Crystal  Space group  System  Method  Remark  Result
Al3InN4  Amm2  +3% biaxial strain parallel to (001), zero out-of-plane strain  HSE06  -  theoretical band gap 2.9 eV
Sc5IrCu4  P4/mmm  -  r2SCAN  -  stiffness coefficient c11 162 GPa; stiffness coefficient c12 85.2 GPa; stiffness coefficient c13 78.9 GPa; stiffness coefficient c33 161 GPa; stiffness coefficient c44 56.0 GPa; stiffness coefficient c66 54.6 GPa
Ba2Bi2In  P4/mbm  -  r2SCAN+rVV10  -  interband part of Im ε(ω) at a photon energy of 3 eV 13; interband part of Im ε(ω) at a photon energy of 5 eV 5.3
AgMn2S4  Fd-3m  -  r2SCAN with spin–orbit coupling  -  silver orbital moment m_orb for S ∥ a 0.011 μB; manganese orbital moment m_orb for S ∥ a -0.003 μB
AlF6Rh  R-3  -  r2SCAN  without LO-TO splitting  top zone-centre optical mode 658 1/cm
LaPd2Al3  Cmcm  -  r2SCAN  -  unscreened free-electron (Drude) plasma energy 3.54 eV; minimum unscreened plasma energy over polarizations 3.23 eV; lowest volume plasmon energy E_p 13.38 eV; Q_LSP (−ε′/ε″) at 633 nm 0.02; percentage of solar radiation absorbed by an opaque slab 44 %; visible transmittance T_vis at a film thickness of 10 nm 26 %
GeO6PdTe  C2  non-spin-polarized  r2SCAN  -  volume per atom 12 Å^3/atom
La2Au4Zn3Ga  P-4m2  -  r2SCAN  -  La 5d partial density of states at the Fermi level per eV per La atom 1.30; La 4f partial density of states at the Fermi level per eV per La atom 0.13; Au 5d partial density of states at the Fermi level per eV per Au atom 0.074; Zn 3d partial density of states at the Fermi level per eV per Zn atom 0.010; Ga 4s partial density of states at the Fermi level per eV per Ga atom 0.036; Ga 4p partial density of states at the Fermi level per eV per Ga atom 0.55
C4MoTi2Zr  R3m  (11-20) surface plane, 6.2-Å-thick slab  HSE06  doubtful: it includes the strain energy of another functional's geometry  surface formation energy 3.2 J/m^2
CdHg2Zn2S5  R3m  -  Stillinger-Weber (force field)  -  frequency of the lowest Γ-point optical mode (negative values denote imaginary frequencies) 38.79 1/cm
BW  P-6m2  (10-10) surface plane  r2SCAN  -  surface formation energy 1.3 J/m^2
Ba2Zn7F18  P-1  -  r2SCAN shifted to the HSE06 gap  -  principal refractive index at 589 nm (33° from b) 1.52; refractive index at 56° from [001] at a wavelength of 589 nm 1.53; index of refraction at 32° to the a-axis for a wavelength of 589 nm 1.53
Ca2Ge4Ir3Pd  P-4m2  -  r2SCAN  -  hyperbolic bandwidth 0.00 eV; absorptive part ε_2 of the interband dielectric function averaged from 800 to 2500 nm 48
HfAs2O7  C2/c  -  r2SCAN  -  Hf 5d PDOS per atom integrated over occupied states 1.7; centre of gravity of the occupied Hf 5d states with respect to the top of the valence band -3.20 eV; As 4s PDOS per atom integrated over occupied states 0.5; centre of gravity of the occupied As 4s states with respect to the top of the valence band -8.52 eV; As 4p PDOS per atom integrated over occupied states 1.2; centre of gravity of the occupied As 4p states with respect to the top of the valence band -4.64 eV
La3ZnAl2  P-3m1  -  r2SCAN  -  spectral reflectance R(λ) at 450 nm 67 %; spectral reflectance R(λ) at 550 nm 60 %; spectral reflectance R(λ) at 633 nm 57 %; spectral reflectance R(λ) at 650 nm 57 %
MnO3Rb2  Cmcm  evaluated at temperature T = 300 K  r2SCAN+U  -  50% quantile of the κ_L-weighted phonon frequency distribution for a 100 nm grain size 236 1/cm; 90% quantile of the κ_L-weighted phonon frequency distribution for a 100 nm grain size 507 1/cm
AgSi2SrZn  I-4m2  -  r2SCAN  -  modulus of elasticity in shear 51.6 GPa; Young's modulus 126 GPa; Poisson's ratio ν 0.22; density 5.38 g cm⁻³; modulus of hydrostatic compression 75.5 GPa; Ranganathan–Ostoja-Starzewski anisotropy index 0.15
Au3In4Sb2  Immm  (010) surface plane, 9.4-Å-thick slab  HISS  -  theoretical band gap 0.0 eV
BiFe3Sb2Ta3  P3m1  -  PBEsol  -  density 12.37 g cm⁻³; energy relative to competing phases 74 meV atom⁻¹
Ba3Si2Zn2  C2/m  -  r2SCAN  -  interband part of Im ε(ω) at a photon energy of 3 eV 9.9; interband part of Im ε(ω) at a photon energy of 5 eV 6.4
YCuTe2  P3m1  -  r2SCAN+rVV10  -  max. phonon frequency 207 1/cm; maximum ω_LO(Γ) 205 1/cm; ⟨ω_ph⟩ 118 1/cm; T_D derived from the average phonon frequency 226 K; width of the largest phonon bandgap 0 1/cm; phonon zero-point energy E_ZP 21.9 meV atom⁻¹
A15 Ti3Ir  Pm-3n  -  RPBE  -  heat of formation -0.6 eV/atom
CsMg4Mn6O15  Im-3m  -  r2SCAN+U  -  stiffness coefficient c11 222 GPa; stiffness coefficient c12 83.5 GPa; stiffness coefficient c44 93.4 GPa
Li3S4Sb  I-42m  -  r2SCAN  -  m_h* (ab plane) 2.0 m_0; c-axis hole effective mass 1.6 m_0